According to vdW-DF3-opt2, rhombohedral As1 K1 Se1 Te1 in #160 (remark: doubtful: it includes the strain energy of another functional's geometry) has a formation energy of -0.50 eV/atom.
According to r2SCAN, Na2TiS3 in C2/m has a field gradient Vzz (Ti) of -0.42 ×10²¹ V/m², a field gradient's asymmetry (Ti) of 0.22, a quadrupole coupling size (Ti) of 2.52 MHz and a highest NQR line (Ti) of 0.537 MHz.